Sc10O6Se9 in C2/m, temperature: 300 | Boltzmann equation in r2SCAN+rVV10 | average lattice thermal conductivity at 300 K (r2SCAN+rVV10) 4.6 W/(m K) | lowest principal lattice thermal conductivity at 300 K from the phonon Boltzmann equation with r2SCAN force constants 4.40 W/(m K) | ratio of κL in the most conductive direction to that in the least conductive at 300 K (Boltzmann transport, r²SCAN) 1.11 | mean fractional phonon linewidth ⟨Γ/ω⟩ at T = 300 K from vdW-corrected r²SCAN 1.6 % | proportion of κL due to wave-like phonon tunnelling at 300 K (Boltzmann equation, r2SCAN) 8.52 %
YCuSeS in P3m1 | r2SCAN meta-GGA | conduction-band Fröhlich electron–phonon coupling constant 1.19 | electron polaron binding energy Ep 37 meV | effective mass of the electron polaron 1.2 mₑ | hole–LO-phonon Fröhlich coupling αh 0.873 | binding energy E_pol of a hole polaron 27 meV | polaron-renormalized hole effective mass 0.71 mₑ
MnBr2·4H2O in P21/c | r2SCAN+U+rVV10 shifted to the HSE06 gap | E_onset (direct absorption, α = 1/μm) 5.57 eV | calculated offset of the absorption onset above the band gap 0.61 eV | E_onset (direct absorption, α = 10/μm) 6.31 eV | direct contribution to the absorption coefficient at 589 nm 0.00 per μm | photovoltaic efficiency limit of a 0.5 μm film from direct optical transitions 0.0 %
SrRuSn2 in P2_1/m | r2SCAN meta-GGA | shortest Ru–Sn distance 2.58 Å | shortest Sr–Sn distance 3.45 Å
Mg2VN3 in Cmc2_1, substitutional silicon impurity at the vanadium site | r2SCAN with HSE06 band edges (remark: further charges may be stable) | 300 K emission peak width (FWHM) for capture of a CBM electron by the 0 charge state 0.50 eV
Ba2Ge in Pnma, holes | HSE06 + spin-orbit coupling | peak relaxation-time-normalized power factor at 300 K with S at least 100 μV K⁻¹ in absolute value 3.8 ×10¹⁰ W/(m K² s)
CaAu6Si2 in P4/mmm | r2SCAN meta-GGA | average volume of calcium atoms by Bader partitioning 13.3 Å³ | average volume of gold atoms by Bader partitioning 20.5 Å³ | average volume of silicon atoms by Bader partitioning 14.4 Å³
CrPd4Au in C2/m | r2SCAN meta-GGA | Vzz at the Cr nucleus 1.46 ×10²¹ V/m² | magnitude of the Cr quadrupole coupling constant 5.30 MHz | position of the highest-frequency peak in the chromium NQR spectrum 2.76 MHz